First-principles data

LAK gives NaS4I [I41/amd, tetragonal] a unit-cell volume of 729.2 Å³ and a number of formula units Z of 4.

r2SCAN+rVV10 predicts that spinel ZnSc2S4 has a volume of the unit cell (56 atoms) of 1143 Å³.

PET-MAD-S 1.6+D3(BJ) (machine-learned potential) predicts that Au3TaSSe3 [R3m] has a volume of the unit cell (hexagonal axes) of 623.5 Å³, a number of formula units Z of 3 and a volume per atom of 25.98 Å³.

DFT (PBEsol) gives TaNbW2B2 [Pm] a cell volume of 81.00 Å³, a number of atoms in the cell of 6 and a volume per atom of 13.50 Å³.

r2SCAN meta-GGA gives Fe3Co3Si2 [Pmmm] a unit cell volume (8 atoms) of 87.28 Å³.

AM05 predicts that NiPdGe [P-62m, hexagonal] has a cell volume V (Z = 3) of 118.7 Å³.

optB88-vdW predicts that quartz-type boron phosphate [P3121, trigonal] has a volume of the unit cell of 170.9 Å³ and a number of formula units Z of 3.

PBEsol+D3 gives lanthanum antimonide [P4/mmm, tetragonal] a unit-cell volume (Z = 1) of 56.29 Å³.

DFT (PBEsol) gives SnHf3O8 [P2, monoclinic] a unit cell volume of 144.1 Å³ and a number of formula units Z of 1.

r2SCAN+rVV10 predicts that Na5CeS4 [Immm, orthorhombic] has a unit cell volume of 493.2 Å³ and a number of atoms in the cell of 20.

r2SCAN meta-GGA gives ZrAgInSn [Pmmm, orthorhombic] a cell volume of 83.92 Å³ and a number of formula units Z of 1.

MACE-MPA-0 (machine-learned potential) gives SrTi2HfO6 [P4/mmm, tetragonal] a conventional cell volume (10 atoms) of 117.9 Å³.

DFT (PBEsol) gives Ca2HfGeO6 [P4/mmm, tetragonal] a volume of the unit cell (10 atoms) of 120.5 Å³ and a volume per atom of 12.05 Å³.

r2SCAN meta-GGA gives V3Ag [Cmmm] a cell volume of 114.3 Å³, a number of atoms in the cell of 8 and a volume per atom of 14.29 Å³.

SevenNet-l3i5 (machine-learned potential) predicts that VRuCoSi3 [R3m, rhombohedral] has a unit cell volume (hexagonal axes) of 252.8 Å³ and a number of formula units Z of 3.

PBE+D3(BJ) gives Ga4TeSe3 [P3m1] a volume of the unit cell of 207.2 Å³ and a number of atoms in the cell of 8.

DFT (PBE) gives Sm2Fe5Ni12 [R-3m] a volume of the conventional unit cell (hexagonal axes, Z = 3) of 739.3 Å³.

MACE-MPA-0 (machine-learned potential) predicts that AgGaO2 [I-42d] has a conventional cell volume of 227.6 Å³, a number of formula units Z of 4 and a volume per atom of 14.22 Å³.

r2SCAN meta-GGA predicts that MgLa2CrO6 [R-3] has a cell volume (hexagonal axes, Z = 3) of 352.0 Å³.

r2SCAN meta-GGA gives Zr2TcIr [Fm-3m, cubic] a volume of the unit cell (Z = 4) of 281.8 Å³.

r2SCAN meta-GGA gives CaBe2P2 [P-3m1, trigonal] a unit-cell volume of 80.05 Å³ and a number of atoms in the cell of 5.

Stillinger-Weber (force field) predicts that Hg6STe5 [Cm] has a unit cell volume (24 atoms) of 770.1 Å³ and a volume per atom of 32.09 Å³.

SCAN+rVV10 gives In2BiSb [P-4m2, tetragonal] a unit cell volume of 144.1 Å³ and a number of atoms in the cell of 4.

r2SCAN meta-GGA predicts that LaCuAu11 [C2/m, monoclinic] has a cell volume of 488.5 Å³ and a number of formula units Z of 2.

DFT (PBEsol) predicts that CdHgSeTe [Pmm2, orthorhombic] has a unit-cell volume of 125.4 Å³ and a number of formula units Z of 1.

r2SCANh gives Be8Ge8BiP15 [P1, triclinic] a volume of the unit cell (32 atoms) of 574.7 Å³.

HSEsol predicts that SrSn3S4 [R-3m, rhombohedral] has a unit-cell volume (hexagonal axes) of 593.5 Å³, a number of formula units Z of 3 and a volume per atom of 24.73 Å³.

r2SCAN meta-GGA predicts that Y3Ga3Si [Imm2, orthorhombic] has a conventional cell volume (14 atoms) of 308.7 Å³ and a volume per atom of 22.05 Å³.

DFT-LDA predicts that gallium monoxide [Immm, orthorhombic] has a unit cell volume (8 atoms) of 105.3 Å³.

AM05 gives Ag2PdPbO4 [I-4m2, tetragonal] a unit cell volume (16 atoms) of 214.9 Å³.

SevenNet-l3i5 (machine-learned potential) gives LaInSe2 [R3m, rhombohedral] a unit cell volume (hexagonal axes) of 398.1 Å³ and a number of formula units Z of 3.

MACE-MPA-0 (machine-learned potential) gives VMo2Mn [F-43m, cubic] a unit cell volume (Z = 4) of 224.4 Å³.